At the r2SCAN level, HgBe6Te7 (I-4m2) shows a unit cell volume of 680.7 Å³ and a number of atoms in the cell of 28.